Calculations on TaTiHf2N4 (I-4m2) with GGA-PBEsol yield a unit cell volume of 170.9 Å³, a number of atoms in the cell of 16 and a volume per atom of 10.68 Å³.

Calculations on AlTa4C3 MAX phase with vdW-DF-cx yield a unit cell volume (Z = 2) of 202.9 Å³.

With PET-OMAD-S (machine-learned potential), we obtain for ZnTiSi (Cmcm) a unit cell volume (Z = 4) of 172.7 Å³ and a volume per atom of 14.39 Å³.

With vdW-DF-cx, we obtain for AlCo2YCa (Imm2) a cell volume V of 181.6 Å³ and a number of atoms in the cell of 10.

With HISS, we obtain for In2BaSb (P4mm) a volume of the unit cell (Z = 1) of 135.3 Å³.

With PET-OMat-S+D3(BJ) (machine-learned potential), we obtain for Zn4Te3S (Cm) a unit-cell volume of 414.6 Å³ and a number of formula units Z of 2.

Calculations on monoclinic BiBaO3 (C2/m) with r²SCAN yield a unit-cell volume (Z = 4) of 331.4 Å³.

Calculations on Rh3Ce (Pm-3m) with r2SCAN+rVV10 yield a volume of the conventional unit cell (Z = 1) of 64.72 Å³.

Calculations on Pb2Ge3 (C2/m) with PET-OMAD-S (machine-learned potential) yield a volume of the unit cell of 590.5 Å³ and a number of atoms in the cell of 20.

With r2SCAN+rVV10, we obtain for GeH3SBr3 (Pc) a volume of the unit cell of 351.5 Å³, a number of formula units Z of 2 and a volume per atom of 21.97 Å³.

With r²SCAN, we obtain for TcTiAs2 (Pmc21) a volume of the conventional unit cell (Z = 2) of 129.4 Å³ and a volume per atom of 16.18 Å³.

With PBEsol+D3(BJ), we obtain for HgCdMgSe3 (P3m1) a volume of the conventional unit cell (6 atoms) of 161.5 Å³.

With Stillinger-Weber (force field), we obtain for ordered ZnS0.8Te0.2 (Imm2) a unit-cell volume (20 atoms) of 433.9 Å³ and a volume per atom of 21.69 Å³.

With r²SCAN, we obtain for Pa2CuO6 (Cmce) a unit-cell volume (Z = 4) of 443.2 Å³.

With GGA-PBEsol, we obtain for hexagonal close-packed Ta a cell volume (2 atoms) of 36.12 Å³.

Calculations on Pu2CeRb3Te6 (C2/m) with r2SCAN+rVV10 yield a cell volume V (Z = 2) of 934.8 Å³ and a volume per atom of 38.95 Å³.